First-principles data

1. orthorhombic Tm4IrHg3 [Cmmm]: r2SCAN unit cell volume (16 atoms) 364.2 Å³
2. cubic YGa3 [Pm-3m]: r2SCAN unit cell volume (Z = 1) 76.60 Å³
3. monoclinic Mg3Al2Sb4 [C2/c]: HSE06 unit cell volume (36 atoms) 1003 Å³, volume per atom 27.85 Å³
4. rhombohedral K2InAsI6 [R3]: PBEsol unit cell volume (hexagonal axes) 1234 Å³, number of formula units Z 3
5. HfAg4Zn [F-43m]: PBEsol unit cell volume (Z = 4) 422.2 Å³, volume per atom 17.59 Å³
6. trigonal NbSn3S8 [P-3m1]: LDA unit cell volume (Z = 1) 254.3 Å³, volume per atom 21.19 Å³
7. orthorhombic GdNi3In6 [Pmmn]: PBE+U unit cell volume (20 atoms) 401.0 Å³
8. SrCa2La [R-3m]: r2SCAN unit cell volume (hexagonal axes) 538.9 Å³, number of atoms in the cell 12
9. zinc-blende gallium nitride: PBEsol+D3(BJ) unit cell volume 89.49 Å³, number of atoms in the cell 8
10. orthorhombic Al3P2N [Imm2]: PBEsol unit cell volume (12 atoms) 197.4 Å³
11. hexagonal ThIr5 [P6/mmm]: r2SCAN unit cell volume 105.7 Å³, number of formula units Z 1, volume per atom 17.62 Å³
12. orthorhombic EuPO2N [Cmc2_1]: r2SCAN+rVV10 unit cell volume 268.6 Å³, number of formula units Z 4, volume per atom 13.43 Å³
13. hexagonal RbCdSb [P6_3/mmc]: r2SCAN+rVV10 unit cell volume 218.0 Å³, number of formula units Z 2, volume per atom 36.33 Å³
14. tetragonal CaPtAgGa2 [P4/nmm]: r2SCAN unit cell volume (10 atoms) 196.3 Å³
15. orthorhombic SrCaHf2O6 [Cmmm]: MACE-MPA-0+D3(BJ) (machine-learned potential) unit cell volume 266.9 Å³, number of atoms in the cell 20
16. Zr2GeO6 [Immm]: SevenNet-0 (machine-learned potential) unit cell volume 193.6 Å³, number of formula units Z 2